Simulation summary

Crystal  Space group  Functional  Result
LaPdAg  Pnma, orthorhombic  r2SCAN meta-GGA  unscreened plasma energy of free electrons 3.40 eV; least unscreened plasma energy over polarisations 2.97 eV; lowest plasmon 10.63 eV; plasmonic quality −ε1/ε2 at 633 nm 0.02; sunlight absorbed by an opaque piece 45 %; daylight through a 10 nm film 34 %
antiperovskite Co<sub>3</sub>PdN  -  r2SCAN meta-GGA  unscreened plasma energy of free electrons 2.88 eV; sunlight absorbed by an opaque piece 45 %; daylight through a 10 nm film 19 %; mean interband ε2 from 800 to 2500 nm 28
Y2Rh4AlGe3  P-4m2  r2SCAN meta-GGA  unscreened plasma energy of free electrons 4.08 eV; least unscreened plasma energy over polarisations 3.14 eV; lowest plasmon 17.30 eV; plasmonic quality −ε1/ε2 at 633 nm 0.08; sunlight absorbed by an opaque piece 41 %; daylight through a 10 nm film 30 %
BaCu<sub>6</sub>Si<sub>2</sub>  P4/mmm, tetragonal  r2SCAN meta-GGA  unscreened plasma energy of free electrons 5.06 eV; least unscreened plasma energy over polarisations 3.20 eV; lowest plasmon 12.41 eV; plasmonic quality −ε1/ε2 at 633 nm 0.63; sunlight absorbed by an opaque piece 34 %; daylight through a 10 nm film 34 %
Mg3Al5  P63/mmc  r2SCAN meta-GGA  unscreened plasma energy of free electrons 5.11 eV; lowest plasmon 13.65 eV; plasmonic quality −ε1/ε2 at 633 nm 1.5; sunlight absorbed by an opaque piece 16 %; daylight through a 10 nm film 12 %; width of hyperbolic range 0.00 eV
LaCu3Ga2  Cmmm  r2SCAN meta-GGA  unscreened plasma energy of free electrons 5.37 eV; least unscreened plasma energy over polarisations 4.99 eV; lowest plasmon 13.62 eV; plasmonic quality −ε1/ε2 at 633 nm 0.41; sunlight absorbed by an opaque piece 38 %; daylight through a 10 nm film 28 %
Y<sub>3</sub>Pt<sub>4</sub>Si<sub>4</sub>  Immm, orthorhombic  r2SCAN meta-GGA  unscreened plasma energy of free electrons 3.02 eV; least unscreened plasma energy over polarisations 2.22 eV; lowest plasmon 17.59 eV; sunlight absorbed by an opaque piece 54 %; daylight through a 10 nm film 24 %; width of hyperbolic range 0.00 eV
SrAg<sub>3</sub>O<sub>4</sub>  Pm-3n, cubic  r2SCAN meta-GGA  unscreened plasma energy of free electrons 2.94 eV; lowest plasmon 1.68 eV; width of clear window above plasmon 0.12 eV; sunlight absorbed by an opaque piece 57 %; daylight through a 10 nm film 64 %; mean interband ε2 from 800 to 2500 nm 11
Sc<sub>2</sub>AuGa  P4/mmm, tetragonal  r2SCAN meta-GGA  unscreened plasma energy of free electrons 4.55 eV; least unscreened plasma energy over polarisations 4.43 eV; lowest plasmon 12.86 eV; sunlight absorbed by an opaque piece 48 %; daylight through a 10 nm film 32 %; width of hyperbolic range 0.00 eV
Ba<sub>2</sub>RhAuN  P4/mmm, tetragonal  r2SCAN+rVV10  unscreened plasma energy of free electrons 4.33 eV; least unscreened plasma energy over polarisations 3.27 eV; lowest plasmon 10.41 eV; sunlight absorbed by an opaque piece 53 %; daylight through a 10 nm film 45 %; width of hyperbolic range 0.22 eV
Sr<sub>3</sub>Cu<sub>3</sub>Zn<sub>8</sub>  Immm, orthorhombic  r2SCAN meta-GGA  unscreened plasma energy of free electrons 4.63 eV; least unscreened plasma energy over polarisations 3.79 eV; lowest plasmon 10.68 eV; plasmonic quality −ε1/ε2 at 633 nm 0.57; sunlight absorbed by an opaque piece 32 %; daylight through a 10 nm film 30 %
Nb4SnC2P  P-6m2  r2SCAN meta-GGA  unscreened plasma energy of free electrons 4.80 eV; least unscreened plasma energy over polarisations 3.38 eV; lowest plasmon 20.72 eV; sunlight absorbed by an opaque piece 42 %; daylight through a 10 nm film 23 %; width of hyperbolic range 0.00 eV
PdAuZn  Cm, monoclinic  r2SCAN meta-GGA  unscreened plasma energy of free electrons 6.54 eV; least unscreened plasma energy over polarisations 4.62 eV; plasmonic quality −ε1/ε2 at 633 nm 0.44; sunlight absorbed by an opaque piece 33 %; daylight through a 10 nm film 30 %; width of hyperbolic range 0.00 eV
LuIr3B2  P6/mmm  r2SCAN meta-GGA  unscreened plasma energy of free electrons 4.38 eV; least unscreened plasma energy over polarisations 3.31 eV; lowest plasmon 22.81 eV; sunlight absorbed by an opaque piece 44 %; daylight through a 10 nm film 23 %; width of hyperbolic range 0.00 eV
Zr<sub>3</sub>RhGa<sub>3</sub>  Cmcm, orthorhombic  r2SCAN meta-GGA  unscreened plasma energy of free electrons 3.48 eV; least unscreened plasma energy over polarisations 2.70 eV; lowest plasmon 16.42 eV; plasmonic quality −ε1/ε2 at 633 nm 0.19; sunlight absorbed by an opaque piece 43 %; daylight through a 10 nm film 32 %
NiAuZn3  P21/m  r2SCAN meta-GGA  unscreened plasma energy of free electrons 6.14 eV; least unscreened plasma energy over polarisations 5.09 eV; lowest plasmon 11.77 eV; plasmonic quality −ε1/ε2 at 633 nm 0.35; sunlight absorbed by an opaque piece 32 %; daylight through a 10 nm film 22 %
MgRh<sub>3</sub>Al<sub>2</sub>  P-3m1, trigonal  r2SCAN meta-GGA  unscreened plasma energy of free electrons 5.11 eV; least unscreened plasma energy over polarisations 4.63 eV; lowest plasmon 19.39 eV; plasmonic quality −ε1/ε2 at 633 nm 0.14; sunlight absorbed by an opaque piece 42 %; daylight through a 10 nm film 29 %
Rh<sub>2</sub>ZnSi  Fm-3m, cubic  r2SCAN meta-GGA  unscreened plasma energy of free electrons 5.23 eV; lowest plasmon 19.99 eV; sunlight absorbed by an opaque piece 48 %; daylight through a 10 nm film 30 %; mean interband ε2 from 800 to 2500 nm 17
Pd<sub>3</sub>Au<sub>12</sub>In  P4/mmm, tetragonal  r2SCAN meta-GGA  unscreened plasma energy of free electrons 6.35 eV; least unscreened plasma energy over polarisations 6.02 eV; plasmonic quality −ε1/ε2 at 633 nm 0.94; sunlight absorbed by an opaque piece 28 %; daylight through a 10 nm film 36 %; width of hyperbolic range 0.00 eV
Ca3Mg4Cu2  C2/m  r2SCAN meta-GGA  unscreened plasma energy of free electrons 4.38 eV; least unscreened plasma energy over polarisations 3.99 eV; lowest plasmon 10.22 eV; plasmonic quality −ε1/ε2 at 633 nm 1.7; sunlight absorbed by an opaque piece 21 %; daylight through a 10 nm film 42 %
Bi<sub>3</sub>Se<sub>4</sub>  Cmmm, orthorhombic  r2SCAN+rVV10  unscreened plasma energy of free electrons 4.89 eV; least unscreened plasma energy over polarisations 4.37 eV; lowest plasmon 1.32 eV; width of clear window above plasmon 0.00 eV; sunlight absorbed by an opaque piece 46 %; daylight through a 10 nm film 15 %
Sc<sub>3</sub>SnN  Cmmm, orthorhombic  r2SCAN meta-GGA  unscreened plasma energy of free electrons 2.66 eV; least unscreened plasma energy over polarisations 2.28 eV; lowest plasmon 14.67 eV; sunlight absorbed by an opaque piece 54 %; daylight through a 10 nm film 30 %; width of hyperbolic range 0.00 eV
PdCuAg<sub>2</sub>  Pmma, orthorhombic  r2SCAN meta-GGA  unscreened plasma energy of free electrons 6.84 eV; least unscreened plasma energy over polarisations 6.57 eV; plasmonic quality −ε1/ε2 at 633 nm 0.66; sunlight absorbed by an opaque piece 30 %; daylight through a 10 nm film 32 %; width of hyperbolic range 0.00 eV
Ti<sub>4</sub>CO  I4<sub>1</sub>md, tetragonal  r2SCAN meta-GGA  unscreened plasma energy of free electrons 2.72 eV; least unscreened plasma energy over polarisations 2.29 eV; lowest plasmon 15.71 eV; sunlight absorbed by an opaque piece 47 %; daylight through a 10 nm film 24 %; width of hyperbolic range 0.00 eV
Ta<sub>5</sub>Nb<sub>4</sub>Pt  P4/mmm, tetragonal  r2SCAN meta-GGA  unscreened plasma energy of free electrons 5.85 eV; least unscreened plasma energy over polarisations 4.57 eV; lowest plasmon 21.77 eV; plasmonic quality −ε1/ε2 at 633 nm 0.45; sunlight absorbed by an opaque piece 32 %; daylight through a 10 nm film 26 %
Sr<sub>2</sub>MgPd<sub>4</sub>Ge<sub>3</sub>  P-4m2, tetragonal  r2SCAN meta-GGA  unscreened plasma energy of free electrons 4.51 eV; least unscreened plasma energy over polarisations 3.68 eV; lowest plasmon 12.75 eV; plasmonic quality −ε1/ε2 at 633 nm 0.79; sunlight absorbed by an opaque piece 35 %; daylight through a 10 nm film 44 %
FeCo  Fd-3m, cubic  r2SCAN meta-GGA  unscreened plasma energy of free electrons 7.30 eV; lowest plasmon 6.96 eV; plasmonic quality −ε1/ε2 at 633 nm 0.32; sunlight absorbed by an opaque piece 33 %; daylight through a 10 nm film 24 %; mean interband ε2 from 800 to 2500 nm 19
YbNiGe  Pnma  r2SCAN meta-GGA  unscreened plasma energy of free electrons 2.95 eV; least unscreened plasma energy over polarisations 2.24 eV; lowest plasmon 15.64 eV; sunlight absorbed by an opaque piece 45 %; daylight through a 10 nm film 32 %; width of hyperbolic range 0.00 eV
CuAg4  I4/mmm  r2SCAN meta-GGA  unscreened plasma energy of free electrons 8.85 eV; least unscreened plasma energy over polarisations 8.64 eV; lowest plasmon 7.31 eV; plasmonic quality −ε1/ε2 at 633 nm 9.8; sunlight absorbed by an opaque piece 12 %; daylight through a 10 nm film 59 %
In4Ge  C2/m  r2SCAN meta-GGA  unscreened plasma energy of free electrons 8.57 eV; least unscreened plasma energy over polarisations 8.14 eV; lowest plasmon 11.95 eV; plasmonic quality −ε1/ε2 at 633 nm 1.3; sunlight absorbed by an opaque piece 15 %; daylight through a 10 nm film 12 %
Y<sub>4</sub>ON<sub>3</sub>  Pm-3m, cubic  r2SCAN meta-GGA  unscreened plasma energy of free electrons 4.41 eV; lowest plasmon 1.86 eV; width of clear window above plasmon 0.69 eV; sunlight absorbed by an opaque piece 50 %; daylight through a 10 nm film 93 %; mean interband ε2 from 800 to 2500 nm 2.9
La<sub>3</sub>Ga<sub>4</sub>Ge<sub>4</sub>  P2/m, monoclinic  r2SCAN meta-GGA  unscreened plasma energy of free electrons 2.46 eV; least unscreened plasma energy over polarisations 1.55 eV; lowest plasmon 13.89 eV; sunlight absorbed by an opaque piece 49 %; daylight through a 10 nm film 20 %; width of hyperbolic range 0.00 eV